First-principles data

At the r²SCAN level, CuPdScSi2 in I-4m2 shows a conventional cell volume of 152.7 Å³, a number of atoms in the cell of 10 and a volume per atom of 15.27 Å³.

According to r²SCAN, rock-salt VC in Fm-3m has a unit cell volume (8 atoms) of 71.18 Å³.